Computed values

r2SCAN+rVV10 gives C7H9BrClNO4 [P-1] a bulk/shear modulus ratio of 2.41, a longitudinal sound velocity vL of 3.24 km s⁻¹, a sound velocity vT (shear mode) of 1.67 km s⁻¹, a mean sound speed of 1.87 km s⁻¹, a Debye temperature (ΘD) of 254 K and a glass limit of κ_lat of 0.76 W/mK.
r²SCAN gives ScMg2Ir [Cmcm] (remark: metallic, and in good metals electrons carry most of the heat) a bulk/shear modulus ratio of 2.95, a longitudinal sound velocity vL of 4.53 km s⁻¹, a sound velocity vT (shear mode) of 2.19 km s⁻¹, a mean sound speed of 2.46 km s⁻¹, a Debye temperature (ΘD) of 272 K and a glass limit of κ_lat of 0.68 W/mK.
r²SCAN gives HfCoZn [Cmcm] (remark: metallic, and in good metals electrons carry most of the heat) a bulk/shear modulus ratio of 2.10, a longitudinal sound velocity vL of 4.83 km s⁻¹, a sound velocity vT (shear mode) of 2.61 km s⁻¹, a mean sound speed of 2.91 km s⁻¹, a Debye temperature (ΘD) of 353 K and a glass limit of κ_lat of 0.93 W/mK.
r²SCAN gives Y₄AgZn₃ [R-3m] (remark: metallic, and in good metals electrons carry most of the heat) a bulk/shear modulus ratio of 1.95, a longitudinal sound velocity vL of 4.35 km s⁻¹, a sound velocity vT (shear mode) of 2.40 km s⁻¹, a mean sound speed of 2.67 km s⁻¹, a Debye temperature (ΘD) of 280 K and a glass limit of κ_lat of 0.63 W/mK.
r2SCAN+U predicts that barium manganate(V) [R-3m] has a bulk/shear modulus ratio of 2.26, a longitudinal sound velocity vL of 4.85 km s⁻¹, a sound velocity vT (shear mode) of 2.56 km s⁻¹, a mean sound speed of 2.86 km s⁻¹, a Debye temperature (ΘD) of 341 K and a glass limit of κ_lat of 0.89 W/mK.
r²SCAN predicts that YScCu [P-62m] (remark: metallic, and in good metals electrons carry most of the heat) has a bulk/shear modulus ratio of 2.83, a longitudinal sound velocity vL of 4.52 km s⁻¹, a sound velocity vT (shear mode) of 2.22 km s⁻¹, a mean sound speed of 2.49 km s⁻¹, a Debye temperature (ΘD) of 263 K and a glass limit of κ_lat of 0.63 W/mK.
r²SCAN gives Sc3AgZn8 [P3m1] (remark: metallic, and in good metals electrons carry most of the heat) a bulk/shear modulus ratio of 1.86, a longitudinal sound velocity vL of 4.94 km s⁻¹, a sound velocity vT (shear mode) of 2.76 km s⁻¹, a mean sound speed of 3.08 km s⁻¹, a Debye temperature (ΘD) of 363 K and a glass limit of κ_lat of 0.91 W/mK.
r²SCAN gives Rh3B2 [Fdd2] (remark: metallic, and in good metals electrons carry most of the heat) a bulk/shear modulus ratio of 3.69, a longitudinal sound velocity vL of 5.91 km s⁻¹, a sound velocity vT (shear mode) of 2.64 km s⁻¹, a mean sound speed of 2.98 km s⁻¹, a Debye temperature (ΘD) of 392 K and a glass limit of κ_lat of 1.2 W/mK.
r2SCAN+U predicts that LiMnO(PO₄) [P-1] has a bulk/shear modulus ratio of 1.92, a longitudinal sound velocity vL of 7.48 km s⁻¹, a sound velocity vT (shear mode) of 4.15 km s⁻¹, a mean sound speed of 4.62 km s⁻¹, a Debye temperature (ΘD) of 640 K and a glass limit of κ_lat of 1.9 W/mK.
r²SCAN predicts that CaPd4Zn8 [I4/mmm] (remark: metallic, and in good metals electrons carry most of the heat) has a bulk/shear modulus ratio of 3.04, a longitudinal sound velocity vL of 4.44 km s⁻¹, a sound velocity vT (shear mode) of 2.12 km s⁻¹, a mean sound speed of 2.39 km s⁻¹, a Debye temperature (ΘD) of 283 K and a glass limit of κ_lat of 0.77 W/mK.
r²SCAN gives Ca2CuGe2Si [Fmmm] (remark: metallic, and in good metals electrons carry most of the heat) a bulk/shear modulus ratio of 1.32, a longitudinal sound velocity vL of 5.67 km s⁻¹, a sound velocity vT (shear mode) of 3.48 km s⁻¹, a mean sound speed of 3.84 km s⁻¹, a Debye temperature (ΘD) of 414 K and a glass limit of κ_lat of 0.92 W/mK.
r²SCAN predicts that YAlO2S [P4mm] has a bulk/shear modulus ratio of 1.76, a longitudinal sound velocity vL of 7.42 km s⁻¹, a sound velocity vT (shear mode) of 4.22 km s⁻¹, a mean sound speed of 4.69 km s⁻¹, a Debye temperature (ΘD) of 572 K and a glass limit of κ_lat of 1.5 W/mK.
r²SCAN predicts that AgAl₃(BO₃)₄ [R32] has a bulk/shear modulus ratio of 1.85, a longitudinal sound velocity vL of 8.84 km s⁻¹, a sound velocity vT (shear mode) of 4.95 km s⁻¹, a mean sound speed of 5.51 km s⁻¹, a Debye temperature (ΘD) of 791 K and a glass limit of κ_lat of 2.4 W/mK.
r2SCAN+rVV10 predicts that MgCd₂Se₂S [Cmc2₁] has a bulk/shear modulus ratio of 3.55, a longitudinal sound velocity vL of 4.07 km s⁻¹, a sound velocity vT (shear mode) of 1.84 km s⁻¹, a mean sound speed of 2.08 km s⁻¹, a Debye temperature (ΘD) of 208 K and a glass limit of κ_lat of 0.49 W/mK.
r²SCAN predicts that Y₃Rh₂Si₃ [Cmcm] (remark: metallic, and in good metals electrons carry most of the heat) has a bulk/shear modulus ratio of 1.68, a longitudinal sound velocity vL of 5.85 km s⁻¹, a sound velocity vT (shear mode) of 3.38 km s⁻¹, a mean sound speed of 3.75 km s⁻¹, a Debye temperature (ΘD) of 417 K and a glass limit of κ_lat of 0.98 W/mK.
r²SCAN predicts that Ti₄CoNiP₂ [Pm] (remark: metallic, and in good metals electrons carry most of the heat) has a bulk/shear modulus ratio of 1.90, a longitudinal sound velocity vL of 7.32 km s⁻¹, a sound velocity vT (shear mode) of 4.07 km s⁻¹, a mean sound speed of 4.53 km s⁻¹, a Debye temperature (ΘD) of 562 K and a glass limit of κ_lat of 1.5 W/mK.